* Co<sub>4</sub>PdPt<sub>3</sub> (space group #187): OFR2 mean density of states in a window of roughly ±0.2 eV centred on E<sub>F</sub> 0.950 states/eV per atom, spin polarization near the Fermi level -65.37 %, largest on-site spin moment 1.965 μB
* ZrNiSi (space group P-62m), on the lattice of ZrRuSi: DFT-r2SCAN mean density of states in a window of roughly ±0.2 eV centred on E<sub>F</sub> 0.435 states/eV per atom
* WNiP (space group P-62m), -3.6% uniaxial strain along [0001]: DFT-HSE06 mean density of states in a window of roughly ±0.2 eV centred on E<sub>F</sub> 0.537 states/eV per atom
* FePt<sub>2</sub>Zn (space group #123): SOGGA mean density of states in a window of roughly ±0.2 eV centred on E<sub>F</sub> 0.469 states/eV per atom, mean Fermi velocity ⟨v<sub>F</sub>⟩ 5.674 10⁵ m/s, spin polarization near the Fermi level -37.28 %, largest on-site spin moment 2.958 μB, M<sub>orb</sub> for the most magnetic atomic species 0.065 μB